DFT results

Cs2ZnH4 in Pnma by r²SCAN => ΔE(VB1–VB2) 0.00 eV
LaLuO3 in R-3c by r²SCAN => ΔE(VB1–VB2) 0.32 eV
AgAlSiS4 in I-4 by r²SCAN => ΔE(VB1–VB2) 0.38 eV
K3PrTm2Te6 in C2/m by r2SCAN+rVV10 => ΔE(VB1–VB2) 0.00 eV
ordered NaAlSe0.5S1.5 in #5 by r²SCAN => ΔE(VB1–VB2) 0.14 eV
As3 Ca4 in #55 by r2SCAN+rVV10 => ΔE(VB1–VB2) 0.11 eV
Pb5Ge3O11 (lead germanate) in #174 by r²SCAN => ΔE(VB1–VB2) 0.52 eV
Rb2 S2 Te1 Zr1 in #63 by r2SCAN+rVV10 => ΔE(VB1–VB2) 0.25 eV
Li2 Se4 Sn1 Th1 in #10 by r2SCAN+rVV10 => ΔE(VB1–VB2) 1.20 eV
At2 Br1 Tl3 in #71 by r2SCAN+rVV10 => ΔE(VB1–VB2) 0.38 eV
As1 Ga1 Ge1 Se1 in #156 by r2SCAN+rVV10 => ΔE(VB1–VB2) 0.89 eV